Simulation summary

tetragonal Fe₅NbZr₄ [#123] was studied in r²SCAN, where its intraband plasma frequency equals 3.16 eV, its Fermi-surface rms average of vF equals 3.44 ×10⁵ m/s, its bulk resistivity × electron mean free path equals 18.2 ×10⁻¹⁶ Ω m², its lowest Drude plasma frequency equals 2.65 eV, its Drude plasma energy (maximum over directions) equals 3.39 eV and its product of bulk resistivity and mean free path (ρ0λ) along the optimal axis equals 16.0 ×10⁻¹⁶ Ω m².